Calculated properties

Formula	Space group	Functional	Result	measured
VMgSi₂O₆	C2/c	r²SCAN+U	elastic shear modulus 80 GPa; Young's modulus 199 GPa	-
Ag₇Li	P4/mmm	r²SCAN	elastic shear modulus 27 GPa; Young's modulus 73 GPa	-
C₁₀H₁₂La₂O₁₆	P2₁/c	r²SCAN+rVV10	elastic shear modulus 19.0 GPa; Young's modulus 49.4 GPa; Poisson coefficient 0.30; theoretical density 2.79 g cm⁻³; bulk modulus of elasticity 40.5 GPa; universal anisotropy index A^U 0.84	-
Zr₆AgP₃S₆	P-31m	r²SCAN	elastic shear modulus 20 GPa; Young's modulus 54 GPa	-
AlMgSc₃	Cmcm	r²SCAN	elastic shear modulus 40.9 GPa; Young's modulus 101 GPa; Poisson coefficient 0.24; theoretical density 2.83 g cm⁻³; bulk modulus of elasticity 64.2 GPa; universal anisotropy index A^U 3.3	-
Bi₆GeTe₁₀	R-3m	r²SCAN+rVV10	elastic shear modulus 19.9 GPa; Young's modulus 49.1 GPa; Poisson coefficient 0.24; theoretical density 7.49 g cm⁻³; bulk modulus of elasticity 29.1 GPa; universal anisotropy index A^U 1.6	density 7.769 g/cm³ (trigonal, from X-ray cell)
Ni₅S₄	I-42m	r²SCAN	elastic shear modulus 44.5 GPa; Young's modulus 119 GPa; Poisson coefficient 0.33; theoretical density 5.39 g cm⁻³; bulk modulus of elasticity 116 GPa; universal anisotropy index A^U 0.08	-
MnLi₂H₄	Cmmm	r²SCAN	elastic shear modulus 26 GPa; Young's modulus 60 GPa	-
BiLa₃N	P6₃/mmc	r²SCAN+rVV10	elastic shear modulus 28.5 GPa; Young's modulus 73.6 GPa; Poisson coefficient 0.29; theoretical density 8.02 g cm⁻³; bulk modulus of elasticity 58.9 GPa; universal anisotropy index A^U 0.28	-
ScNiZn	Cmcm	r²SCAN	elastic shear modulus 52 GPa; Young's modulus 136 GPa	-
pyrochlore Ir₂Ca₂O₇	-	r²SCAN	elastic shear modulus 89 GPa	-
Bi₄As₂S₃	P-3m1	r²SCAN+rVV10	elastic shear modulus 28.2 GPa; Young's modulus 69.5 GPa; Poisson coefficient 0.24; theoretical density 7.57 g cm⁻³; bulk modulus of elasticity 40.1 GPa; universal anisotropy index A^U 1.5	-
InTe	I4/mcm	PBEsol	elastic shear modulus 17 GPa; Young's modulus 41 GPa	-
GaCoCa	P4/nmm	r²SCAN	elastic shear modulus 37.5 GPa; Young's modulus 90.7 GPa; Poisson coefficient 0.21; theoretical density 4.64 g cm⁻³; bulk modulus of elasticity 51.7 GPa; universal anisotropy index A^U 0.53	-
SrLaRu2Ge2	P4mm	r²SCAN	elastic shear modulus 35.8 GPa; Young's modulus 88.2 GPa; Poisson coefficient 0.23; theoretical density 6.98 g cm⁻³; bulk modulus of elasticity 43.0 GPa; universal anisotropy index A^U 2.5	-
Cu₂Ca₃	Cmc2₁	r²SCAN+rVV10	elastic shear modulus 14.4 GPa; Young's modulus 37.3 GPa; Poisson coefficient 0.29; theoretical density 3.01 g cm⁻³; bulk modulus of elasticity 29.6 GPa; universal anisotropy index A^U 0.35	-
CsBS₃O₁₁	P2₁/c	r²SCAN	elastic shear modulus 6.9 GPa; Young's modulus 17.4 GPa; Poisson coefficient 0.27; theoretical density 2.80 g cm⁻³; bulk modulus of elasticity 12.0 GPa; universal anisotropy index A^U 1.4	-
ZnNb₃	Pm-3n	r²SCAN	elastic shear modulus 55.1 GPa; Young's modulus 149 GPa; Poisson coefficient 0.35; theoretical density 8.37 g cm⁻³; bulk modulus of elasticity 167 GPa; universal anisotropy index A^U 1.2	-
Nb₃LaO₆	P6₃22	r²SCAN	elastic shear modulus 92 GPa; Young's modulus 232 GPa	-
Ni₂CoP₂O₈	P2₁	r²SCAN+U	elastic shear modulus 57 GPa; Young's modulus 145 GPa	-
GaZn₂CuS₄	I-42m	r²SCAN	elastic shear modulus 37.4 GPa; Young's modulus 97.3 GPa; Poisson coefficient 0.30; theoretical density 4.27 g cm⁻³; bulk modulus of elasticity 81.9 GPa; universal anisotropy index A^U 0.85	-
Zn₄CaGe₃	P4/mmm	r²SCAN	elastic shear modulus 27.6 GPa; Young's modulus 73.1 GPa; Poisson coefficient 0.33; theoretical density 5.79 g cm⁻³; bulk modulus of elasticity 70.0 GPa; universal anisotropy index A^U 0.72	-
NbNiGe	Pnma	r²SCAN	elastic shear modulus 78.3 GPa; Young's modulus 208 GPa; Poisson coefficient 0.33; theoretical density 8.78 g cm⁻³; bulk modulus of elasticity 204 GPa; universal anisotropy index A^U 0.52	-
CuP₄S₃I	Cmce	r²SCAN+rVV10	elastic shear modulus 9.5 GPa; Young's modulus 23.6 GPa; Poisson coefficient 0.24; theoretical density 3.14 g cm⁻³; bulk modulus of elasticity 15.1 GPa; universal anisotropy index A^U 0.72	-